DFT results

According to r²SCAN, Ir5Ti4Ca in P4/mmm has a mean Bader effective charge QB of Ca of 1.28 e, a mean Bader effective charge QB of Ti of 1.57 e and a mean Bader effective charge QB of Ir of -1.51 e.
According to r²SCAN+rVV10, Tl2Ge2Se5 in C2/c has a mean Bader effective charge QB of Tl of 0.58 e, a mean Bader effective charge QB of Ge of 1.02 e and a mean Bader effective charge QB of Se of -0.64 e.
According to r²SCAN, YbCrSb3 in Pbcm has a mean Bader effective charge QB of Yb of 1.41 e, a mean Bader effective charge QB of Cr of 0.67 e and a mean Bader effective charge QB of Sb of -0.69 e.
At the r²SCAN+rVV10 level, C17H20AlNS in P-1 shows a mean Bader effective charge QB of N of -1.44 e, a mean Bader effective charge QB of H of 0.02 e, a mean Bader effective charge QB of Al of 2.39 e, a mean Bader effective charge QB of C of -0.10 e and a mean Bader effective charge QB of S of 0.31 e.
At the r²SCAN level, Sn2Mg2CaSr in P3m1 shows a mean Bader effective charge QB of Sr of 1.31 e, a mean Bader effective charge QB of Ca of 1.34 e, a mean Bader effective charge QB of Mg of 1.35 e and a mean Bader effective charge QB of Sn of -2.67 e.
According to r²SCAN, RuSc6P2 in P-62m has a mean Bader effective charge QB of Sc of 1.35 e, a mean Bader effective charge QB of Ru of -3.63 e and a mean Bader effective charge QB of P of -2.23 e.
At the r²SCAN+rVV10 level, Ba5SeS4 in Immm shows a mean Bader effective charge QB of Ba of 1.46 e, a mean Bader effective charge QB of Se of -1.43 e and a mean Bader effective charge QB of S of -1.47 e.
At the r²SCAN level, BaPt2Si4 in I4/mmm shows a mean Bader effective charge QB of Ba of 1.39 e, a mean Bader effective charge QB of Pt of -1.80 e and a mean Bader effective charge QB of Si of 0.55 e.
At the r²SCAN level, Sc6Ge2SiTe3 in C2/m shows a mean Bader effective charge QB of Sc of 1.60 e, a mean Bader effective charge QB of Ge of -1.90 e, a mean Bader effective charge QB of Si of -1.92 e and a mean Bader effective charge QB of Te of -1.29 e.
According to r²SCAN+rVV10, InSr5S6 in C2/m has a mean Bader effective charge QB of Sr of 1.52 e, a mean Bader effective charge QB of In of 1.00 e and a mean Bader effective charge QB of S of -1.43 e.
According to r²SCAN, ScYK2S4 in P2/m has a mean Bader effective charge QB of K of 0.80 e, a mean Bader effective charge QB of Y of 2.03 e, a mean Bader effective charge QB of Sc of 1.91 e and a mean Bader effective charge QB of S of -1.39 e.
According to r²SCAN, Ca8Sr4Ba in C2/m has a mean Bader effective charge QB of Ba of 0.57 e, a mean Bader effective charge QB of Sr of 0.79 e and a mean Bader effective charge QB of Ca of -0.46 e.